| crystal | space group | functional | magnetic moment per atom [μ_B/atom] |
|---|---|---|---|
| Ba₃AlN₃ | P6₃/m | r2SCAN | 0.00 |